Calculated properties

We ran r2SCAN, for its lowest face on monoclinic Fe$_2$Y$_2$B$_2$C (C2/m) and found that its specific surface energy is 1.42 J m⁻² and its Φ is 2.23 eV.